Simulation summary

* Ca6GeO2Si (Fm-3m): PBEsol volume of the conventional unit cell 815.0 Å³, number of formula units Z 4
* Li3PO4 (Pnma): r2SCAN unit cell volume (Z = 4) 310.3 Å³, volume per atom 9.697 Å³
* INbO2 (Pnma): LDA unit-cell volume (Z = 4) 292.8 Å³
* Ca2CrO3Br (P4/nmm): rVV10 (remark: not the ground state) unit-cell volume 219.2 Å³, number of formula units Z 2, volume per atom 15.66 Å³
* Ge6Se5 (C2/m): MACE-MPA-0 (machine-learned potential) unit cell volume 535.8 Å³, number of atoms in the cell 22
* O9Pb3SnTi2 (Cmmm): MACE-MPA-0+D3(BJ) (machine-learned potential) unit cell volume (30 atoms) 383.5 Å³
* Ag4Mg3Sn5 (P-43m): PBE unit cell volume (12 atoms) 289.4 Å³, volume per atom 24.12 Å³
* CaMg4Sr (P63mc): PBEsol unit-cell volume 348.1 Å³, number of formula units Z 2